Simulation summary

Compound & Space group & System & Method & Result \\
\hline
Gd1 P2 Sc1 & R-3m & - & PBEsol+SOC & magnetization M 1.73 μB per atom \\
Au1 Cu1 Se4 & P2$_{1}$/m & Sb$_{Se}$, 4f site at (0.1, 0.5, 0.31) & r²SCAN with HSE06 band edges & number of unpaired electrons in the 0 charge state 1; number of unpaired electrons in the -1 charge state 0.00 \\